First-principles data

2H-TaLiSe2, carriers: electrons by a thermal average over PBEsol's bands (fitted to HSE06's, with spin-orbit coupling) -> conduction-band conductivity mass m*σ based on HSE06 band energies 0.477 m0